{"compound": "BaCaNiSbO6", "space_group": "F-43m, #216", "method": "GGA-PBEsol", "formation enthalpy [eV per atom]": -1.9}
{"compound": "Ag3Au4Sn", "space_group": "I4/mmm, #139", "method": "r²SCAN", "imaginary part of the interband dielectric function at 0.5 eV": 61, "imaginary part of the interband dielectric function at 0.75 eV": 62, "imaginary part of the interband dielectric function at 1 eV": 38, "imaginary part of the interband dielectric function at 1.25 eV": 21, "imaginary part of the interband dielectric function at 1.5 eV": 17, "imaginary part of the interband dielectric function at 2 eV": 12}
{"compound": "In2O3", "space_group": "Pbcn", "system": "O vacancy, site 4c at 0 0.96 0.25", "method": "DD-RSH-CAM", "remark": "further charges may be stable", "E(2+/1+) - E_VBM [eV]": 3.31, "E_CBM - E(2+/1+) [eV]": 0.06, "E(1+/0) - E_VBM [eV]": 3.35, "E_CBM - E(1+/0) [eV]": 0.01}
{"compound": "alpha-silver metavanadate", "space_group": "C2/c, #15", "method": "r²SCAN", "highest polar LO phonon frequency [cm⁻¹]": 944}
{"compound": "Sc6AsSe2S3", "space_group": "C2/m, #12", "method": "r²SCAN", "bulk modulus B [GPa]": 96}
{"compound": "Ac6MnGe2S14", "space_group": "P3", "method": "r2SCAN+rVV10", "average partial charge on manganese by Bader partitioning [e]": 1.23, "average partial charge on actinium by Bader partitioning [e]": 2.10, "average partial charge on germanium by Bader partitioning [e]": 1.45, "average partial charge on sulfur by Bader partitioning [e]": -1.19}
{"compound": "L12 DyAl3", "method": "r²SCAN", "formation enthalpy [eV per atom]": -0.5}
{"compound": "Ba2AlCrTe5", "space_group": "Cmc21", "method": "r2SCAN+rVV10", "E_hull [meV per atom]": 55, "cohesive energy [eV per atom]": 3.91, "calculated density [g/cm3]": 5.48, "formation energy per atom including spin-orbit coupling [eV per atom]": -1.181}